TaMo3Se6Te2 (space group Cm) (+2% uniaxial strain along [100], other dimensions held) was studied in rVV10, where its density of states within about 0.4 eV of the Fermi energy equals 0.426 states/eV per atom, its E(ε) − E(0) equals 1.329 meV/atom and its applied uniaxial stress (σ > 0 for tension) equals 0.867 GPa.

Within r2SCAN with HSE06 band edges, a film of TaSi2 on Si(110), with Pt segregated at the interface (remark: this method failed its lab check) is found to have an n-type Schottky barrier height of 0.64 eV and a p-type Schottky barrier height of 0.48 eV.

Au8ZnIn2 (space group Immm) was studied in r2SCAN, where its optical reflectivity R at 450 nm equals 69 %, its optical reflectivity R at 550 nm equals 74 %, its optical reflectivity R at 633 nm equals 79 % and its optical reflectivity R at 650 nm equals 80 %.

La3Cu2In7 (space group Cmmm, no. 65) was studied in r2SCAN, where its per-atom electron population of the occupied La(5d) states equals 2.2, its mean energy of the filled lanthanum 5d states measured from the Fermi level equals -1.84 eV, its per-atom electron population of the occupied La(4f) states equals 0.1, its mean energy of the filled lanthanum 4f states measured from the Fermi level equals -1.29 eV, its per-atom electron population of the occupied Cu(3d) states equals 9.7 and its mean energy of the filled copper 3d states measured from the Fermi level equals -3.19 eV.